First-principles data

NaErO2 (space group C2/c), N on O's site, site 8f at 0.23 0.31 0.71, in the growth that favours it most | r2SCAN with HSE06 band edges | defect formation energy with EF halfway between the VBM and CBM 1.47 eV
Bi₁₂SnO₂₀ (space group I23), Hᵢ, at the defect's most favorable μ limit | r2SCAN with HSE06 band edges | defect formation energy with EF halfway between the VBM and CBM 0.16 eV
KCdSb (space group P4/nmm), Cd_K, at the defect's most favorable μ limit | r2SCAN+rVV10 with HSE06 band edges | defect formation energy with EF halfway between the VBM and CBM 0.81 eV
Cu₂HgSnSeS₃ (space group Cm), Mg_Cu, at the defect's most favorable μ limit | r2SCAN with HSE06 band edges (remark: further charges may be stable) | defect formation energy with EF halfway between the VBM and CBM 0.22 eV
ordered Mg₀.₂Cd₀.₈S (space group I4̄), Al_Mg, at the defect's most favorable μ limit | r2SCAN+rVV10 with HSE06 band edges | defect formation energy with EF halfway between the VBM and CBM -0.83 eV
Na₃Cd₂AsO₆ (space group C2/m), In_Cd, at the defect's most favorable μ limit | r2SCAN with HSE06 band edges (remark: further charges may be stable) | defect formation energy with EF halfway between the VBM and CBM -0.60 eV
ScVO₄ (space group Cmcm), Mg_Sc, at the defect's most favorable μ limit | r2SCAN with HSE06 band edges | defect formation energy with EF halfway between the VBM and CBM 0.64 eV
GaAlF6 (space group R-3), O on F's site, in the growth that favours it most | r2SCAN with HSE06 band edges | defect formation energy with EF halfway between the VBM and CBM 1.98 eV
Ag₂CdGeTeSe₃ (space group Cm), v_Ag, at the defect's most favorable μ limit | r2SCAN+rVV10 with HSE06 band edges | defect formation energy with EF halfway between the VBM and CBM 0.14 eV
bixbyite In₂O₃, Br_O, at the defect's most favorable μ limit | r2SCAN with HSE06 band edges (remark: further charges may be stable) | defect formation energy with EF halfway between the VBM and CBM 1.42 eV
RbLiHfS₃ (space group Cmcm), v_Li, at the defect's most favorable μ limit | r2SCAN with HSE06 band edges (remark: further charges may be stable) | defect formation energy with EF halfway between the VBM and CBM 0.19 eV
IrSbS (space group Pbca), Sb vacancy, in the growth that favours it most | r2SCAN with HSE06 band edges (remark: further charges may be stable) | defect formation energy with EF halfway between the VBM and CBM 3.72 eV
Ca2BiO2(AsO4) (space group Cmc21), Ca vacancy, in the growth that favours it most | r2SCAN with HSE06 band edges | defect formation energy with EF halfway between the VBM and CBM 1.11 eV
W3Se4S2 (space group P-6m2), F on S's site, in the growth that favours it most | r2SCAN+rVV10 with HSE06 band edges (remark: The perfect crystal gains by a distortion that a defect or a carrier set off in another calculation, so it is probably unstable at 0 K, and these numbers are for the undistorted form) | defect formation energy with EF halfway between the VBM and CBM 1.87 eV
andalusite (Al₂SiO₅), F_O, 4g site at (0.08, 0.14, 0), under growth conditions most favorable to the defect | r2SCAN with HSE06 band edges (remark: further charges may be stable) | defect formation energy with EF halfway between the VBM and CBM 0.08 eV
Sr₂ZnP₂ (space group Ibam), P_Zn, at the defect's most favorable μ limit | r2SCAN+rVV10 with HSE06 band edges (remark: further charges may be stable) | defect formation energy with EF halfway between the VBM and CBM 1.96 eV
GeSiO4 (space group P3121), interstitial O, in the growth that favours it most | r2SCAN with HSE06 band edges | defect formation energy with EF halfway between the VBM and CBM 3.16 eV
SnS₂ (space group R3̄m), Al_Sn, 6c position, (x, y, z) = (0, 0, 0.44), growth chemical potentials minimizing the defect's E_form | r2SCAN+rVV10 with HSE06 band edges | defect formation energy with EF halfway between the VBM and CBM 0.83 eV
beta-Ga2Se3 (space group Cc), Se vacancy, site 4a at 0.13 0.41 0.36, in the growth that favours it most | r2SCAN with HSE06 band edges | defect formation energy with EF halfway between the VBM and CBM 0.93 eV
Ga₂SiSe (space group I4̄2d), Si_Se, at the defect's most favorable μ limit | r2SCAN with HSE06 band edges | defect formation energy with EF halfway between the VBM and CBM 0.80 eV
ordered In₁.₅Al₀.₅O₃ (space group R3̄), Alᵢ, at the defect's most favorable μ limit | r2SCAN with HSE06 band edges (remark: further charges may be stable) | defect formation energy with EF halfway between the VBM and CBM 0.09 eV
ordered GaAs₀.₂₅P₀.₇₅ (space group P4̄3m), Mg_Ga, at the defect's most favorable μ limit | r2SCAN with HSE06 band edges | defect formation energy with EF halfway between the VBM and CBM 0.46 eV
orthorhombic Cu₂ZnGeS₄, Cr_Zn, at the defect's most favorable μ limit | r2SCAN with HSE06 band edges | defect formation energy with EF halfway between the VBM and CBM 1.18 eV
K₂Te (space group Fm3̄m), Sb_Te, at the defect's most favorable μ limit | r2SCAN+rVV10 with HSE06 band edges | defect formation energy with EF halfway between the VBM and CBM 0.77 eV